Na2AlGaSe4 [I-42m] | r2SCAN+SOC | unit cell volume 370.2 Å³ | number of formula units Z 2 | volume per atom 23.14 Å³
zirconium zinc nitride Zr₂ZnN [Cmcm, #63] | PBEsol | unit cell volume (16 atoms) 243.4 Å³
lithium calcium rhodium hydride LiCa₄Rh₃H₁₂ [Im3̄m, #229] | r2SCAN | unit cell volume (40 atoms) 390.0 Å³
tantalum niobium iridium carbide Ta₇Nb₈IrC₁₆ [P1̄, #2] | r2SCAN | unit cell volume (Z = 1) 357.4 Å³